DFT results

Task: estimate the HSE result for chalcopyrite copper indium selenide in I-42d.
Answer: calculated energy band gap 0.84 eV
Experimentally, CuInSe2 (I-42d) has a band gap of 1.0 eV (chalcopyrite, 298 K).